Computed values

* BaPdPtSn2 [I-4m2]: DFT (r2SCAN) width of the hyperbolic region 0.00 eV, average interband contribution to Im(ε) in the 800–2500 nm range 19
* tetragonal Mg₅Au₄Bi [P4/mmm]: DFT (r2SCAN) mean atomic volume 19 Å³/atom
* tetragonal sulfur [P4/n]: rev-vdW-DF2 crystallographic density Dx 1.89 g/cm³, energy relative to competing phases 21 meV atom⁻¹; vs measured: S (octahedral (orthorhombic), Fddd): density 2.07 g/cm³ (273 K)
* zinc-blende InAs [F-43m], W substituting for In, 1 in 16: DFT (PBEsol) substitution energy E_sub 3.3 eV
* cubic MnFe₂Al [Fm-3m], in the MnFe₂Ga lattice: DFT (r2SCAN) mean nearest-neighbour (NN) spacing 2.526 angstrom, avg. NN distance at the Al site (8 neighbors) 2.526 angstrom
* cubic AuZn(110)/tetragonal Li₂CN₂(213) stack: r2SCAN+rVV10 with HSE06 band edges (remark: this method failed a lab check: a barrier's change between two metals on one substrate) electron Schottky barrier 2.78 eV, hole Schottky barrier 2.14 eV
* tetragonal CaRhBi₂ [P4/nmm]: r2SCAN+rVV10 principal component of the electric field gradient at the calcium site -1.20 ×10²¹ V/m², ηQ(Ca) 0.00, Ca NQCC (absolute value) 1.18 MHz, highest nuclear quadrupole resonance frequency of calcium 0.253 MHz, principal component of the electric field gradient at the rhodium site -0.66 ×10²¹ V/m², ηQ(Rh) 0.00
* triclinic C₂₄H₁₈NPS [P-1]: MS-PBEl (remark: doubtful) hole conductivity effective mass (directional harmonic mean) 4.769 m_e
* IrP3O9 [P-1]: DFT (r2SCAN) rms vibrational amplitude of O in the a direction at 298 K 0.106 angstrom, b-axis RMS displacement of O at 298 K 0.101 angstrom, root mean square atomic displacement (O, ∥ c, 298 K) 0.102 angstrom
* amorphous W–Y–Al alloy (68 at.% W, 20 at.% Y and 12 at.% Al): DFT (r2SCAN) (remark: a learned potential made the glass; the alloy has partly unmixed; this method failed its lab check) combined electronic and vibrational thermal conductivity at 100 K 1.74 W/m-K, combined electronic and vibrational thermal conductivity at 150 K 2.47 W/m-K, combined electronic and vibrational thermal conductivity at 200 K 3.17 W/m-K, combined electronic and vibrational thermal conductivity at 250 K 3.87 W/m-K, combined electronic and vibrational thermal conductivity at 400 K 5.98 W/m-K, combined electronic and vibrational thermal conductivity at 500 K 7.40 W/m-K
* tetragonal MgGa₂SnAs₄ [I-42m], p-type carriers: r2SCAN + SOC (remark: The undoped crystal's own electrons and holes change the coefficient by 10 μV/K or more up to 10¹⁸ per cm³ at 900 K, and the second set's often at heavier doping and lower temperature too. Those values hang on the gap, and on giving electrons and holes the same relaxation time. r2SCAN usually makes a gap too narrow. HSE06 gives these bands a gap of 1.10 eV) thermopower S with 1e+18 carriers/cm³ at 900 K 502 μV/K, thermopower S with 1e+19 carriers/cm³ at 900 K 454 μV/K, thermopower S with 1e+20 carriers/cm³ at 900 K 267 μV/K, thermopower S with 1e+21 carriers/cm³ at 900 K 119 μV/K
* monoclinic Ca₂PbSnO₆ [P2₁/c]: hybrid DFT (HSE06) mean atomic volume 13 Å³/atom
* Fm-3m YH2(111) on P21/c Ba3P14(10-1): r2SCAN+rVV10 shortest interatomic distance across the interface 2.64 angstrom, interface dipole barrier -0.36 eV
* tetragonal Na₂SrV₄O₁₂ [P4/nbm]: DFT (r2SCAN) Na RMS displacement per axis at 298 K 0.142 angstrom, Sr RMS displacement per axis at 298 K 0.092 angstrom, V RMS displacement per axis at 298 K 0.089 angstrom, O RMS displacement per axis at 298 K 0.116 angstrom
* cubic manganese gallate [Fd-3m], (100) face, slab: large: learned potential, on a structure that it relaxed and DFT didn't adsorption energy of CO predicted by a machine-learned interatomic potential on its own optimized structure, with no DFT optimization -0.48 eV
* orthorhombic NaGe₂N₃ [Cmc2₁]: DFT (r2SCAN) static dielectric constant 9